DFT results

## NbMnRuIr [F-43m]
r2SCAN + SOC results
orbital moment μ_L of Nb for spins parallel to the a axis: 0.005 Bohr magnetons
orbital moment μ_L of Mn for spins parallel to the a axis: 0.021 Bohr magnetons
orbital moment μ_L of Ru for spins parallel to the a axis: 0.015 Bohr magnetons
orbital moment μ_L of Ir for spins parallel to the a axis: 0.030 Bohr magnetons

## Ga5CrHf [P4/mmm, tetragonal]
r2SCAN + SOC results
Cr orbital moment for magnetization along the c axis: -0.029 Bohr magnetons

## Al3Rh4Ni [P4/mmm, tetragonal]
r2SCAN + SOC results
Ni orbital moment for magnetization along the c axis: 0.075 Bohr magnetons
Rh orbital moment for magnetization along the c axis: 0.013 Bohr magnetons
orbital moment μ_L of Ni for spins parallel to the a axis: 0.083 Bohr magnetons
orbital moment μ_L of Rh for spins parallel to the a axis: 0.009 Bohr magnetons

## Y2FeAlC [P4/mmm]
r2SCAN + SOC results
Fe orbital moment for magnetization along the c axis: 0.054 Bohr magnetons

## CuRh2Mn [P4/mmm, tetragonal]
r2SCAN + SOC results
orbital moment μ_L of Cu for spins parallel to the a axis: 0.005 Bohr magnetons

## Na2TlCrBr6 [R3]
r2SCAN + SOC results
Cr orbital moment for magnetization along the c axis: 0.010 Bohr magnetons
orbital moment μ_L of Cr for spins parallel to the a axis: 0.012 Bohr magnetons

## RuMn2As [F-43m, cubic]
r2SCAN + SOC results
Ru orbital moment for magnetization along [1 −1 1]: -0.041 Bohr magnetons

## Co5NbTi4 [P4/mmm, tetragonal]
r2SCAN + SOC results
Nb orbital moment for magnetization along the c axis: -0.010 Bohr magnetons
orbital moment μ_L of Nb for spins parallel to the a axis: -0.011 Bohr magnetons

## NiRh3 [Pmmm]
r2SCAN + SOC results
orbital moment μ_L of Ni for spins parallel to the a axis: 0.046 Bohr magnetons

## Fe9Ta2Y [R-3m, rhombohedral]
r2SCAN + SOC results
Y orbital moment for magnetization along the c axis: -0.002 Bohr magnetons
Ta orbital moment for magnetization along the c axis: -0.045 Bohr magnetons
orbital moment μ_L of Ta for spins parallel to the a axis: -0.044 Bohr magnetons

## SnCo2Hf2 [P4/mbm, tetragonal]
r2SCAN + SOC results
Co orbital moment for magnetization along the c axis: 0.062 Bohr magnetons
orbital moment μ_L of Co for spins parallel to the a axis: 0.076 Bohr magnetons

## AlCo4Sc [F-43m, cubic]
r2SCAN + SOC results
orbital moment μ_L of Sc for spins parallel to the a axis: -0.010 Bohr magnetons
orbital moment μ_L of Co for spins parallel to the a axis: 0.075 Bohr magnetons

## Al4CuNi15 [P4/mmm, tetragonal]
r2SCAN + SOC results
Cu orbital moment for magnetization along the c axis: 0.008 Bohr magnetons
orbital moment μ_L of Cu for spins parallel to the a axis: 0.005 Bohr magnetons

## CdI2-type titanium(II) chloride
r2SCAN + SOC results
orbital moment μ_L of Ti for spins parallel to the a axis: -0.026 Bohr magnetons

## VF3 [P21/c]
r2SCAN + SOC results
V orbital moment for magnetization along the b axis: -0.035 Bohr magnetons

## Ta3Nb2Fe2 [I4/mmm]
r2SCAN + SOC results
Fe orbital moment for magnetization along the c axis: 0.054 Bohr magnetons
orbital moment μ_L of Fe for spins parallel to the a axis: 0.042 Bohr magnetons